{"formula": "Lu2ThS", "sg": "R-3m", "case": "temperature: 1200", "xc": "PET-MAD", "average coefficient of linear thermal expansion between 300 K and 1200 K from MD simulations using a universal machine-learning potential [×10⁻⁶ K⁻¹]": 10.6, "largest minus smallest linear CTE along the crystallographic axes (300 to 1200 K, molecular dynamics with a foundation potential) [×10⁻⁶ K⁻¹]": 2.1}